First-principles data

Fm-3m Al(111) on P63/mmc AuSn(0001) | r2SCAN+rVV10 | minimum distance across the interface d$_{min}$: 2.48 Å
BaO$_6$OsSc in P312 | HSE06 | theoretical band-gap energy: 1.00 eV
Al$_4$Cu$_7$Mn in P$\bar{1}$ | r2SCAN | net magnetization: 0.00 μB/atom
TiZn$_6$Zr in P$\bar{6}$m2 | r2SCAN (remark: metallic, and in good metals electrons carry most of the heat) | K/G: 3.15 | longitudinal sound velocity: 4.71 km s⁻¹ | transverse sound velocity: 2.22 km s⁻¹ | Debye sound velocity v$_D$: 2.50 km s⁻¹ | Debye temperature: 300 K | minimum lattice thermal conductivity: 0.83 W/m-K
zinc-blende gallium arsenide, ($\mathrm{Be_{Ga}}$ + $\mathrm{C_{As}}$) complex | HSE06 | net magnetic moment of the defect with charge -2: 0 μB
CaAs2O6 in P-31m, La on Ca's site | r2SCAN with HSE06 band edges | no. of unpaired electrons for defect charge +1: 0.00 | no. of unpaired electrons for defect charge 0: 1 | no. of unpaired electrons for defect charge -1: 0.00
AgH$_6$KRbRh in P3m1 | rev-vdW-DF2 | V/N: 15.6 Å³ per atom
CoFe$_4$Sn(001) in P4/mmm | r2SCAN | vacuum work function: 4.48 eV
Ge$_2$NbSb$_2$Zr in P4mm, -2% (001) biaxial strain | r2SCAN+D3(BJ) | V/N: 19.2 Å³ per atom
ScMnFeC2 in I-4m2 | r2SCAN | site-resolved magnetic moment (Sc): -0.04 μB | site-resolved magnetic moment (Mn): 1.81 μB | site-resolved magnetic moment (Fe): 0.90 μB | site-resolved magnetic moment (C): -0.11 μB
AlInY$_6$ in P4/mmm | r2SCAN | real part of the relative permittivity at 633 nm: -9.2 | imaginary dielectric function ε$_2$(633 nm): 14
GeSe$_2$Sn in Pmc2$_1$ | perturbation theory (r2SCAN) | high-frequency dielectric constant used as input to AMSET: 14.2